Computed values

Task: estimate the r2SCAN result for hexagonal Li2O2.
Answer: hole mass (in the ab plane) 4.3 m_e and hole mass (along c) 3.0 m_e

Q: What does r2SCAN+rVV10 give for K3AuS2 in R-3c?
A: The hole mass (in the ab plane) is 24 m_e and the hole mass (along c) is 4.8 m_e.

Q: What does r2SCAN give for Rb2PtAuO4 in Amm2, #38?
A: The hole mass (along a) is 12 m_e and the hole mass (along b) is 28 m_e.

Q: What does r2SCAN give for Ba2RuO5 in I4mm, #107?
A: The hole mass (in the ab plane) is 3.8 m_e and the hole mass (along c) is 3.0 m_e.

Task: estimate the r2SCAN+rVV10 result for C26H22CuN4O10 in P-1.
Answer: hole mass (at 2° from a) 13 m_e

Q: What does r2SCAN+rVV10 give for TlCdBr2F in P2_1/m, #11?
A: The hole mass (at 4° from c) is 0.96 m_e, the hole mass (along b) is 5.0 m_e and the hole mass (at 4° from the normal to the bc plane) is 7.2 m_e.

Task: estimate the r2SCAN result for Si2N3H in Cmc2_1, #36.
Answer: hole mass (along a) 2.1 m_e, hole mass (along c) 2.1 m_e and hole mass (along b) 2.5 m_e

Q: What does r2SCAN+rVV10 give for NaDyIn2Cl6 in R3, #146?
A: The hole mass (in the ab plane) is 3.5 m_e and the hole mass (along c) is 1.5 m_e.

Task: estimate the r2SCAN+rVV10 result for C6H5AgN2S in P2_12_12_1, #19.
Answer: hole mass (along a) 0.89 m_e and hole mass (along b) 1.4 m_e

Task: estimate the r2SCAN result for Na2NbF7 in C2/c, #15.
Answer: hole mass (along b) 10 m_e and hole mass (at 3° from c) 32 m_e

Q: What does r2SCAN+rVV10 give for YAgTe2 in P-42_1m, #113?
A: The hole mass (in the ab plane) is 0.50 m_e and the hole mass (along c) is 0.36 m_e.

Q: What does r2SCAN+rVV10 give for YGaPo2 in R-3m, #166?
A: The hole mass (in the ab plane) is 0.14 m_e and the hole mass (along c) is 0.18 m_e.

Task: estimate the r2SCAN result for AlNb3(AsO4)6 in R3, #146.
Answer: hole mass (in the ab plane) 20 m_e and hole mass (along c) 8.5 m_e

Task: estimate the r2SCAN+U+rVV10 result for VF4 in Pbam, #55.
Answer: hole mass (along c) 2.8 m_e

Task: estimate the r2SCAN+rVV10 result for RbBeInBr4 in P2_1/m, #11.
Answer: hole mass (along b) 0.80 m_e, hole mass (at 2° from [101]) 1.7 m_e and hole mass (at 20° from [10−1]) 13 m_e

Task: estimate the r2SCAN+rVV10 result for C12H16FNO4 in P-1, #2.
Answer: hole mass (at 4° from a) 3.2 m_e and hole mass (at 9° from [011]) 19 m_e

Task: estimate the r2SCAN result for AgZnPS4 in I-4.
Answer: hole mass (in the ab plane) 1.4 m_e and hole mass (along c) 0.86 m_e

Task: estimate the r2SCAN result for PbBeSi2O6 in C2/c, #15.
Answer: hole mass (at 12° from [10−1]) 3.6 m_e, hole mass (at 22° from [101]) 4.5 m_e and hole mass (along b) 6.1 m_e

Q: What does r2SCAN give for Tl3SrCd2F9 in P-3m1, #164?
A: The hole mass (in the ab plane) is 3.5 m_e and the hole mass (along c) is 9.1 m_e.

Task: estimate the r2SCAN+rVV10 result for Cu6Br5Cl in P3m1.
Answer: hole mass (in the ab plane) 4.8 m_e and hole mass (along c) 3.5 m_e

Task: estimate the r2SCAN result for AgIn(HPO4)2 in P21/c.
Answer: hole mass (at 5° from c) 38 m_e

Task: estimate the r2SCAN result for Bi(IO3)3 in P2_1/c, #14.
Answer: hole mass (at 18° from the normal to the bc plane) 1.9 m_e, hole mass (at 18° from c) 4.4 m_e and hole mass (along b) 8.6 m_e

Q: What does r2SCAN+rVV10 give for ZrSnO3 in R-3, #148?
A: The hole mass (in the ab plane) is 0.53 m_e and the hole mass (along c) is 0.83 m_e.

Q: What does r2SCAN give for NASICON-type Na3Sc2(PO4)3 in Cc, #9?
A: The hole mass (at 8° from a) is 3.5 m_e, the hole mass (along b) is 4.0 m_e and the hole mass (at 8° from the normal to the ab plane) is 11 m_e.